Computed values

β-FeB [Pnma]
functional: r²SCAN+rVV10
c$_{33}$: 470 GPa
c$_{44}$: 194 GPa
c$_{66}$: 200 GPa

beryl (Be$_{3}$Al$_{2}$Si$_{6}$O$_{18}$)
functional: r²SCANh
c$_{33}$: 296 GPa
c$_{44}$: 67.2 GPa
c$_{66}$: 92.0 GPa
measured: C33 = 283.4 GPa (hexagonal, single crystal, 298 K), C44 = 65.3 GPa (beryl, single crystal, 298 K), C66 = 86.6 GPa (beryl, single crystal, bending and twisting rods)

yttrium scandium indium nitride (Y$_{2}$ScInN) [P4/mmm]
functional: BEEF-vdW
c$_{33}$: 170.7 GPa
c$_{44}$: 73.82 GPa
VRH Poisson's ratio: 0.204
isotropic aggregate V$_{P}$: 5.686 km/s
v$_{t}$ (polycrystal): 3.466 km/s
Θ$_{D}$ (elastic): 413.0 K

intermetallic Y$_{4}$Au$_{3}$Cd [P4/mmm]
functional: DFT (PBEsol)
c$_{33}$: 108.8 GPa
c$_{44}$: 39.11 GPa
VRH Poisson's ratio: 0.327
isotropic aggregate V$_{P}$: 3.660 km/s
v$_{t}$ (polycrystal): 1.855 km/s
Θ$_{D}$ (elastic): 217.5 K

Al3MoC4 [R-3m], on the lattice of Ti3MoC4
functional: r2SCAN meta-GGA
c$_{33}$: 400.7 GPa
c$_{44}$: 49.79 GPa
VRH Poisson's ratio: 0.313
isotropic aggregate V$_{P}$: 8.059 km/s
v$_{t}$ (polycrystal): 4.206 km/s
Θ$_{D}$ (elastic): 647.0 K

cubic RbBH$_{4}$ [F-43m]
functional: rev-vdW-DF2
c$_{33}$: 37.1 GPa
c$_{44}$: 5.3 GPa
c$_{66}$: 5.3 GPa

intermetallic Ba$_{6}$NiAu [P-31c]
functional: DFT (PBEsol)
c$_{33}$: 28.72 GPa
c$_{44}$: 8.16 GPa
VRH Poisson's ratio: 0.253
isotropic aggregate V$_{P}$: 2.291 km/s
v$_{t}$ (polycrystal): 1.318 km/s
Θ$_{D}$ (elastic): 120.8 K

W$_{2}$Mo$_{2}$Ge$_{3}$Si$_{5}$ [P4mm]
functional: DFT (PBEsol)
c$_{33}$: 466.1 GPa
c$_{44}$: 188.9 GPa
VRH Poisson's ratio: 0.170
isotropic aggregate V$_{P}$: 6.991 km/s
v$_{t}$ (polycrystal): 4.408 km/s
Θ$_{D}$ (elastic): 600.8 K

intermetallic Ag$_{3}$Sc$_{2}$Au$_{2}$Zn [P-4m2]
functional: DFT (PBEsol)
c$_{33}$: 147.1 GPa
c$_{44}$: 66.18 GPa
VRH Poisson's ratio: 0.352
isotropic aggregate V$_{P}$: 4.005 km/s
v$_{t}$ (polycrystal): 1.916 km/s
Θ$_{D}$ (elastic): 248.4 K

anti-CdI2-type Ta$_{2}$C
functional: rev-vdW-DF2
c$_{33}$: 511.1 GPa
c$_{44}$: 136.6 GPa
VRH Poisson's ratio: 0.266
isotropic aggregate V$_{P}$: 5.530 km/s
v$_{t}$ (polycrystal): 3.122 km/s
Θ$_{D}$ (elastic): 431.7 K

BeAl2O4 [Pnma]
functional: BEEF-vdW
c$_{33}$: 491 GPa
c$_{44}$: 135 GPa
c$_{66}$: 132 GPa

Cu3GaTe4 [I-42m]
functional: r2SCAN meta-GGA
c$_{33}$: 70.90 GPa
c$_{44}$: 21.47 GPa
VRH Poisson's ratio: 0.384
isotropic aggregate V$_{P}$: 3.563 km/s
v$_{t}$ (polycrystal): 1.547 km/s
Θ$_{D}$ (elastic): 175.5 K

Hf$_{3}$Ta$_{2}$C$_{3}$N$_{2}$ [I4/mmm]
functional: DFT (PBEsol)
c$_{33}$: 616.2 GPa
c$_{44}$: 162.5 GPa
VRH Poisson's ratio: 0.227
isotropic aggregate V$_{P}$: 6.307 km/s
v$_{t}$ (polycrystal): 3.747 km/s
Θ$_{D}$ (elastic): 549.1 K

MnB4 [P21/c]
functional: optB86b-vdW
c$_{33}$: 532 GPa
c$_{44}$: 234 GPa
c$_{66}$: 229 GPa

TiGeAs [P4/nmm]
functional: DFT (PBEsol)
c$_{33}$: 260.1 GPa
c$_{44}$: 73.69 GPa
unscreened plasma energy averaged over polarisation directions: 4.637 eV
intraband plasma energy for polarisation parallel to the basal plane: 5.444 eV
c-axis unscreened plasma energy: 2.288 eV
orientation-averaged ρλ product: 14.61 10⁻¹⁶ Ω m²

BaSrIn$_{2}$Al$_{2}$Te$_{8}$ [P422]
functional: r2SCAN meta-GGA
c$_{33}$: 59.05 GPa
c$_{44}$: 12.33 GPa
VRH Poisson's ratio: 0.256
isotropic aggregate V$_{P}$: 2.894 km/s
v$_{t}$ (polycrystal): 1.657 km/s
Θ$_{D}$ (elastic): 164.5 K

titanium tantalum germanide (Ti$_{2}$TaGe$_{2}$) [P4/mbm]
functional: r2SCAN meta-GGA
c$_{33}$: 214.7 GPa
c$_{44}$: 111.1 GPa
VRH Poisson's ratio: 0.249
isotropic aggregate V$_{P}$: 5.800 km/s
v$_{t}$ (polycrystal): 3.354 km/s
Θ$_{D}$ (elastic): 439.7 K

CuInTe2 [I-42d]
functional: PBE+D3
c$_{33}$: 64.8 GPa
c$_{44}$: 27.3 GPa
c$_{66}$: 27.8 GPa

barium iridium rhodium phosphide (BaIrRhP$_{2}$) [I-4m2]
functional: DFT (PBEsol)
c$_{33}$: 125.7 GPa
c$_{44}$: 36.17 GPa
unscreened plasma energy averaged over polarisation directions: 4.275 eV
intraband plasma energy for polarisation parallel to the basal plane: 4.316 eV
c-axis unscreened plasma energy: 4.194 eV
orientation-averaged ρλ product: 14.62 10⁻¹⁶ Ω m²

manganese aluminum silicide (MnAlSi) [I4mm]
functional: r2SCAN meta-GGA
c$_{33}$: 309.4 GPa
c$_{44}$: 209.3 GPa
VRH Poisson's ratio: 0.179
isotropic aggregate V$_{P}$: 8.756 km/s
v$_{t}$ (polycrystal): 5.474 km/s
Θ$_{D}$ (elastic): 786.9 K

calcium nitride (Ca$_{2}$N) [R-3m]
functional: rVV10
c$_{33}$: 55.7 GPa
c$_{44}$: 4.0 GPa
c$_{66}$: 37.4 GPa

intermetallic Mo$_{3}$Rh$_{2}$Ni [P-6m2]
functional: DFT (PBEsol)
c$_{33}$: 491.4 GPa
c$_{44}$: 122.2 GPa
VRH Poisson's ratio: 0.348
isotropic aggregate V$_{P}$: 6.023 km/s
v$_{t}$ (polycrystal): 2.905 km/s
Θ$_{D}$ (elastic): 404.5 K

LaPdBi [F-43m]
functional: RPBE
c$_{33}$: 110 GPa
c$_{44}$: 26.4 GPa
c$_{66}$: 26.4 GPa

intermetallic Ti$_{4}$Cu$_{3}$ [P6/mmm]
functional: r2SCAN meta-GGA
c$_{33}$: 209.7 GPa
c$_{44}$: 54.76 GPa
VRH Poisson's ratio: 0.332
isotropic aggregate V$_{P}$: 5.732 km/s
v$_{t}$ (polycrystal): 2.875 km/s
Θ$_{D}$ (elastic): 394.5 K

intermetallic Ta$_{2}$Co$_{2}$Ag [P4/mbm]
functional: DFT (PBEsol)
c$_{33}$: 327.4 GPa
c$_{44}$: 91.97 GPa
VRH Poisson's ratio: 0.332
isotropic aggregate V$_{P}$: 4.872 km/s
v$_{t}$ (polycrystal): 2.443 km/s
Θ$_{D}$ (elastic): 335.7 K

hcp Ru [P63/mmc]
functional: r²SCAN+D3
c$_{33}$: 715 GPa
c$_{44}$: 205 GPa
c$_{66}$: 213 GPa
measured: C33 = 624.2 GPa (hcp, single crystal, 298 K, adiabatic), C44 = 181 GPa (hexagonal, single crystal, 298 K), C66 = 187.4 GPa (hexagonal, single crystal, 298 K)

tungsten aluminum germanide (W$_{4}$AlGe) [I422]
functional: DFT (PBEsol)
c$_{33}$: 398.9 GPa
c$_{44}$: 126.6 GPa
VRH Poisson's ratio: 0.319
isotropic aggregate V$_{P}$: 5.119 km/s
v$_{t}$ (polycrystal): 2.642 km/s
Θ$_{D}$ (elastic): 356.6 K

BaAg4Zn [P-6m2]
functional: r2SCAN meta-GGA
c$_{33}$: 103.9 GPa
c$_{44}$: 20.29 GPa
VRH Poisson's ratio: 0.343
isotropic aggregate V$_{P}$: 3.412 km/s
v$_{t}$ (polycrystal): 1.666 km/s
Θ$_{D}$ (elastic): 198.3 K

intermetallic LaIr$_{3}$Ni$_{2}$ [P6/mmm]
functional: r2SCAN meta-GGA
c$_{33}$: 356.1 GPa
c$_{44}$: 95.18 GPa
VRH Poisson's ratio: 0.318
isotropic aggregate V$_{P}$: 4.838 km/s
v$_{t}$ (polycrystal): 2.498 km/s
Θ$_{D}$ (elastic): 328.7 K

intermetallic MgYScCo$_{2}$ [I-4m2]
functional: DFT (PBEsol)
c$_{33}$: 165.2 GPa
c$_{44}$: 27.56 GPa
VRH Poisson's ratio: 0.336
isotropic aggregate V$_{P}$: 5.123 km/s
v$_{t}$ (polycrystal): 2.548 km/s
Θ$_{D}$ (elastic): 325.3 K

hexagonal La2O3 [P-3m1]
functional: DFT-LDA
c$_{33}$: 138 GPa
c$_{44}$: 70.2 GPa
c$_{66}$: 46.0 GPa

cesium copper chloride (Cs$_{2}$CuCl$_{4}$) [Pnma]
functional: BEEF-vdW
c$_{33}$: 19.4 GPa
c$_{44}$: 1.3 GPa
c$_{66}$: 4.3 GPa